Formula, Space group, Method, Remark, Result
Co1 Cs4 O6 Ti1, Amm2, r2SCAN+U, -, total magnetic moment 0.00 μB per formula unit
W4ReS9Te, Cm, mBEEF, another spin order may be lower, magnetic moment 0.84 μB/formula unit
Ti1 V1 Zr2, Fm3̄m, r2SCAN meta-GGA, -, total spin moment 0.33 μB/formula unit
Mn5Co, Cmmm, r2SCAN meta-GGA, doubtful; other calculations of this phase find no net moment, total magnetic moment per formula unit 6.26 Bohr magnetons
Li2UZrSe4, R-3m, r2SCAN meta-GGA, the magnetic order is undecided, total spin moment per formula unit 3.03 μB
Ag1 Co2 Mg6, P3̄m1, MS2, another spin order may be lower, net magnetic moment 3.14 μB per formula unit
TlGeAs, P-3m1, r2SCAN+rVV10, -, net moment 0.00 μB/formula unit
Cu2 Fe1 In4, I4/mmm, r2SCAN+rVV10, not the ground state, total spin moment 1.99 μB per formula unit
Pt1 Se4 Y2, P2₁2₁2₁, r2SCAN+rVV10, -, total magnetic moment 0.00 μB per formula unit
Al2 Mg1 Se4, I4̄2m, r2SCAN+rVV10, -, total spin moment 0.00 μB per formula unit
O9 Sr1 V4, P4/n, r2SCAN+U, the magnetic order is undecided, magnetic moment 0.00 μB per formula unit
Sr2MgWO6, P21/c, r2SCAN+rVV10, -, magnetic moment 0.00 μB/formula unit
CoNi, Pnma, AM05, -, total magnetic moment 2.36 μB per formula unit
Ge3 V5, I4/mcm, r2SCAN meta-GGA, -, magnetic moment per formula unit 0.00 μB
rutile VO₂, -, HSEsol, -, net magnetic moment 1.00 μB per formula unit
Mn1 Pd14 Te1, Amm2, r2SCAN meta-GGA, -, net magnetic moment 1.70 μB per formula unit